Simulation summary

When Zn3HgS4 in P-43m is calculated with MACE-MPA-0 (machine-learned potential), the conventional cell volume is 174.2 Å³, the number of formula units Z is 1 and the volume per atom is 21.77 Å³.

We ran r²SCAN+rVV10 on Ni3Te2 in P2_1/m, no. 11 and found that its cell volume is 169.8 Å³ and its number of atoms in the cell is 10.

We ran r²SCAN on Ca6RuGa2 in P-62m and found that its conventional cell volume is 251.2 Å³ and its number of formula units Z is 1.

When Sn3SiC in Ima2, no. 46 is calculated with r²SCAN, the unit-cell volume (20 atoms) is 411.8 Å³.